Within PET-OMat-S (machine-learned potential), the Pt-Hg-Cu compound Pt₄HgCu₅ in P4/mmm is found to have a cell volume (Z = 1) of 143.5 Å³ and a volume per atom of 14.35 Å³.